Computed values

formula; theory; remark; result
Tl2O(0001) grown on SrO(100); r2SCAN+rVV10; -; "work of separation 0.367 J m-2; shortest interfacial contact distance 3.53 Å; interface dipole potential step ΔV 0.457 eV"
BaS(100) grown on CdZnTe2(100) [zincblende (110)], fit 2; r2SCAN+rVV10; -; "work of separation 0.349 J m-2; shortest interfacial contact distance 2.69 Å; interface dipole potential step ΔV -1.51 eV"
ZrH2(101) grown on NbIr(101); r2SCAN+rVV10; -; "work of separation 3.17 J m-2; shortest interfacial contact distance 2.01 Å; work function difference (ZrH2 minus NbIr) -0.60 eV"
orthorhombic BaTiO3(100) grown on SrF2(110), fit 2; r2SCAN+rVV10; -; "work of separation 1.38 J m-2; shortest interfacial contact distance 1.98 Å; interface dipole potential step ΔV 1.18 eV"
P63/mcm Hf5Ge3(10-10) on I41/amd HfSiO4(101); r2SCAN+rVV10; this method failed a lab check: work of separation; work of separation 2.17 J m-2
P63/mmc MoS2(0001) on Pnma Zr3N4(100); r2SCAN+rVV10; -; "work of separation 0.46 J m-2; shortest interfacial contact distance 2.82 Å; interface dipole potential step ΔV 0.18 eV"
Pd(111) on spinel-structured MgAl2O4(001); r2SCAN+rVV10; this method failed a lab check: a work of adhesion's change between two substrates; "work of separation 0.95 J m-2; work of adhesion (limited to the metal's work of cohesion) 0.95 J m-2; contact angle θ 120 degrees"
CaMoO4(001) grown on Ba2ZrS4(001); r2SCAN+rVV10; -; "work of separation 0.75 J m-2; shortest interfacial contact distance 2.85 Å; interface dipole potential step ΔV 0.62 eV"
SrAg5(0001) grown on Ba2TiSi2O8(100); r2SCAN+rVV10; this method failed a lab check: work of separation; work of separation 0.775 J m-2
P42/mnm CrO2(100) on Fm-3m YPo(100); r2SCAN+rVV10; -; "work of separation 3.38 J m-2; shortest interfacial contact distance 1.97 Å; work function difference (CrO2 minus YPo) 3.08 eV"
Au(111) on HfO2(111) (baddeleyite structure); r2SCAN+rVV10; this method failed a lab check: a work of adhesion's change between two substrates; "work of separation 0.690 J m-2; work of adhesion (limited to the metal's work of cohesion) 0.695 J m-2; contact angle θ 116 degrees"
I-42d AgAlTe2(101) on P21/m HfSe3(001); r2SCAN+rVV10; -; "work of separation 0.18 J m-2; shortest interfacial contact distance 2.86 Å; interface dipole potential step ΔV 0.02 eV"
Ta(110) grown on rhombohedral GeTe(11-20); r2SCAN+rVV10; this method failed a lab check: work of separation; work of separation 2.78 J m-2
HfMo2(110) grown on TiPtSn(110); r2SCAN+rVV10; this method failed a lab check: work of separation; work of separation 3.85 J m-2
I41/amd WB(001) on Pnma YF3(010); r2SCAN+rVV10; this method failed a lab check: work of separation; work of separation 0.36 J m-2
ZrSe3(001) grown on ScNiSb(110); r2SCAN+rVV10; -; "work of separation 1.04 J m-2; shortest interfacial contact distance 2.41 Å; interface dipole potential step ΔV 0.76 eV"
Zn3P2(101) grown on KHoS2(0001); r2SCAN+rVV10; -; "work of separation 0.505 J m-2; shortest interfacial contact distance 2.26 Å; interface dipole potential step ΔV 2.56 eV"
bcc W(110) grown on cubic TaN(100), fit 2; r2SCAN+rVV10; -; "work of separation 3.89 J m-2; shortest interfacial contact distance 2.31 Å; work function difference (W minus TaN) 1.95 eV"
Si2CN4(100) grown on hexagonal CdS(11-20); r2SCAN+rVV10; -; "work of separation 0.72 J m-2; shortest interfacial contact distance 2.18 Å; interface dipole potential step ΔV 0.61 eV"
P63/mmc WSe2(0001) on C2/c Ta2O5(100); r2SCAN+rVV10; -; "work of separation 0.400 J m-2; shortest interfacial contact distance 3.08 Å; interface dipole potential step ΔV -0.145 eV"
Ni3P(110) grown on LaSF(001); r2SCAN+rVV10; this method failed a lab check: work of separation; work of separation 1.34 J m-2
Ba3As2O8(01-12) grown on tetragonal BaTiO3(110); r2SCAN+rVV10; -; "work of separation 1.19 J m-2; shortest interfacial contact distance 2.59 Å; interface dipole potential step ΔV -0.00150 eV"
Fm-3m La(110) on Fm-3m TiN(100), fit 2; r2SCAN+rVV10; -; "work of separation 1.76 J m-2; shortest interfacial contact distance 2.50 Å; work function difference (La minus TiN) 0.0486 eV"
AlGaAs2(001) [zincblende (100)] grown on BaWO4(001); r2SCAN+rVV10; -; "work of separation 0.777 J m-2; shortest interfacial contact distance 2.09 Å; interface dipole potential step ΔV 1.50 eV"
YF3(010) grown on SnTe(100), fit 2; r2SCAN+rVV10; -; "work of separation 0.278 J m-2; shortest interfacial contact distance 3.14 Å; interface dipole potential step ΔV 0.00795 eV"
TiSe2(0001) grown on ScPt3(111); r2SCAN+rVV10; -; "work of separation 1.48 J m-2; shortest interfacial contact distance 2.50 Å; work function difference (TiSe2 minus ScPt3) 0.703 eV"
cubic GeTe(100) grown on SrO(100); r2SCAN+rVV10; -; "work of separation 0.664 J m-2; shortest interfacial contact distance 1.86 Å; interface dipole potential step ΔV 2.00 eV"
Nb(110) grown on PtIn2(110), fit 3; r2SCAN+rVV10; -; "work of separation 3.44 J m-2; shortest interfacial contact distance 2.75 Å; work function difference (Nb minus PtIn2) 0.337 eV"
WSi2(101) grown on YF3(010); r2SCAN+rVV10; this method failed a lab check: work of separation; work of separation 0.26 J m-2
P63/mmc V2AlC(0001) on C2/m TaTe2(20-1); r2SCAN+rVV10; -; "work of separation 2.19 J m-2; shortest interfacial contact distance 2.57 Å; work function difference (V2AlC minus TaTe2) 0.11 eV"
MgO2H2(0001) grown on BeTe(110); r2SCAN+rVV10; -; "work of separation 0.192 J m-2; shortest interfacial contact distance 2.76 Å; interface dipole potential step ΔV -0.141 eV"
Sn(110) grown on InS(010); r2SCAN+rVV10; this method failed a lab check: work of separation; work of separation 0.869 J m-2